Simulation summary

compound; space group; case; functional; surface energy [J/m²]
hexagonal NiNb4S8; P63/mmc, No. 194; (10-10)-oriented surface, top layer 2 Nb, then 4 S; r2SCAN; 1.2